formula; space group; method; result
gallium hafnium chloride GaHfCl5; C2/c; HSE; "theoretical direct band gap 3.70 eV; theoretical band-gap energy (incl. SOC) 3.50 eV; theoretical SOC-corrected minimum direct gap 3.63 eV"
Np(PO4)F; P21/c; r²SCAN; "theoretical direct band gap 1.50 eV; theoretical band-gap energy (incl. SOC) 1.40 eV"
Tl3CeY2S6; C2/m; HSE; theoretical direct band gap 2.66 eV
sodium aluminum antimonide Na7Al2Sb5; P2_1/m; r2SCAN+rVV10; "theoretical direct band gap 0.67 eV; theoretical band-gap energy (incl. SOC) 0.51 eV"
cesium copper oxide Cs3Cu2O4; Cmcm; HSE; theoretical direct band gap 2.23 eV
ordered Cd0.5Zn0.5Sb; Pca2_1; HSE; theoretical direct band gap 0.56 eV
rubidium thallium tungsten sulfide RbTlWS4; P2_1/m; HSE; "theoretical direct band gap 2.97 eV; theoretical band-gap energy (incl. SOC) 2.75 eV; theoretical SOC-corrected minimum direct gap 2.93 eV"
Co5(P2O7)4; P-1; r2SCAN+U; theoretical direct band gap 0.09 eV
RbTlGeO3; P-1; HSE; "theoretical direct band gap 4.16 eV; theoretical band-gap energy (incl. SOC) 3.73 eV; theoretical SOC-corrected minimum direct gap 4.07 eV"
ruthenia; C2/m; HSE; theoretical direct band gap 0.90 eV
Cu2ZnSiSeS3; Cm; HSE; theoretical direct band gap 2.28 eV
TlSe-type In0.5Ga0.5Se; I4/mcm; HSE; "theoretical direct band gap 0.17 eV; theoretical band-gap energy (incl. SOC) 0.09 eV; theoretical SOC-corrected minimum direct gap 0.15 eV"